Computed values

At the r2SCAN meta-GGA level, Ba2RhAgN (space group No. 123) shows a volume of the unit cell (5 atoms) of 126.7 Å³ and a volume per atom of 25.33 Å³. According to HSE06 hybrid DFT, Cs2Ag2HfS4 (space group No. 21) has a volume of the unit cell of 542.5 Å³ and a number of atoms in the cell of 18. According to r²SCAN+SOC, cubic perovskite lead titanium oxide has a volume of the conventional unit cell of 60.60 Å³ and a number of formula units Z of 1. According to mBEEF, ZnTe (space group F-43m) has a conventional cell volume of 233.5 Å³ and a number of formula units Z of 4. According to r2SCAN meta-GGA, MnCoSn4 (space group No. 87) has a volume of the conventional unit cell of 485.3 Å³ and a number of atoms in the cell of 24. At the DFT-LDA level, In2PAs (space group No. 156) shows a volume of the conventional unit cell of 312.0 Å³ and a number of formula units Z of 3. At the GGA-PBE level, Gd3PSe3 (space group R3c) shows a conventional cell volume (hexagonal axes) of 993.7 Å³ and a number of atoms in the cell of 42. At the EAM (force field) level, AlPb3 (space group Pm-3m) shows a unit cell volume (Z = 1) of 109.5 Å³. At the r²SCAN+D4 level, Mn2O3 (space group Pbca) shows a conventional cell volume (Z = 16) of 826.4 Å³. According to EAM (force field), CoAg5 (space group No. 65) (remark: not the ground state) has a conventional cell volume (Z = 2) of 193.4 Å³ and a volume per atom of 16.12 Å³. At the HSE06+D3 level, Sc2SSe2 (space group No. 166) shows a conventional cell volume (hexagonal axes) of 348.9 Å³ and a number of formula units Z of 3. At the PET-MAD-S 1.6 (machine-learned potential) level, Mg4CdHgBe2Se8 (space group No. 6) shows a unit cell volume of 395.2 Å³ and a number of formula units Z of 1.